crystal  symmetry  system  theory  remark  result
Hf2ZrRu5B2  P4/mbm  -  DFT-r2SCAN  -  mean interband ε″ (800–2500 nm) 26
NbVPd6  P4/mmm  -  DFT-r2SCAN  -  electric field gradient Vzz at Nb -2.48 ×10²¹ V/m²; quadrupole asymmetry parameter for niobium 0.00; magnitude of the Nb quadrupole coupling constant 19.2 MHz; frequency of the uppermost Nb NQR line 3.20 MHz; electric field gradient Vzz at V 2.23 ×10²¹ V/m²; quadrupole asymmetry parameter for vanadium 0.00
Ca2AuSn  Fm-3m  -  DFT-r2SCAN  -  average partial charge on calcium by Bader partitioning 1.37 e; average partial charge on gold by Bader partitioning -1.32 e; average partial charge on tin by Bader partitioning -1.42 e
RuSb(101)  Pnma  top layer Sb, then Ru2Sb  DFT-r2SCAN  -  work function 4.7 eV
Zr2CrMnFe2  Cmcm  -  DFT-r2SCAN  doubtful  bulk modulus 102 GPa
Ba2MgBiSb(100)  Cmc2_1  top layer Ba2MgBiSb, then Ba2MgBiSb  r2SCAN+rVV10  -  surface relaxation Δz of the outer Mg atoms (relative to the slab center, outward positive) -0.06 angstrom; surface relaxation Δz of the outer Sb atoms (relative to the slab center, outward positive) -0.10 angstrom; surface relaxation Δz of the outer Bi atoms (relative to the slab center, outward positive) 0.15 angstrom
CsLiZrF6  P312  (0001)-plane biaxial strain: -3%  DFT-PBEsol  -  mh* (harmonic average over directions) 2.091 m0; E(ε) − E(0) 5.368 meV atom⁻¹; average of the two in-plane principal stresses (tension taken as positive) -1.586 GPa
Zr5Ge3  I4/mcm  -  DFT-r2SCAN  -  ε2^inter(3 eV) 13; ε2^inter(5 eV) 12
Co2Ni3Si10  Immm  (001)-plane biaxial strain: +1.2%  DFT-r2SCAN  -  mean density of states in a window of roughly ±0.4 eV centred on EF 0.156 states/eV per atom; E(ε) − E(0) 3.939 meV atom⁻¹; average of the two in-plane principal stresses (tension taken as positive) 4.071 GPa
Cu2Ga2SeS3  C2  (11-1) surface  DFT-r2SCAN  -  surface energy per unit area 0.5 J/m2
Pnma NiSi (001)/Pnma Sr2Si (100) Schottky contact  -  -  r2SCAN+rVV10 with HSE06 band edges  this method failed a lab check: a barrier's change between two metals on one substrate  electron injection barrier -0.03 eV; hole injection barrier 0.83 eV
Tl2TiCl5  Pmmm  -  r2SCAN+U+rVV10  -  6s orbital population per Tl atom (occupied states) 2.0; barycentre of the filled part of the Tl 6s band referenced to the valence band edge Ev -4.16 eV; 6p orbital population per Tl atom (occupied states) 0.7; 3d orbital population per Ti atom (occupied states) 2.4; 3p orbital population per Cl atom (occupied states) 5.5; barycentre of the filled part of the Cl 3p band referenced to the valence band edge Ev -2.96 eV
Pd5In2  Cccm  -  DFT-r2SCAN  -  crystal density 10.80 g/cc; mean distance to the closest neighbouring atom 2.742 angstrom; lattice parameter along the a axis 6.549 angstrom; lattice parameter b 12.52 angstrom; c 5.714 angstrom; mean radius of the first coordination shell around the palladium site 2.830 angstrom
Cs2CeGdS4  P-3m1  -  r2SCAN+rVV10  -  net magnetic moment μ 0.0 μB per atom
Ba2Nb5O9  P4/mmm  oxygen vacancy hopping, path: the easiest that leads in all three directions  r2SCAN on a learned potential's paths  -  activation energy for migration in all three dimensions 3.14 eV
Sr3(AsO4)2  R-3m  -  DD-RSH-CAM with spin-orbit coupling  -  computed energy band gap 8.2 eV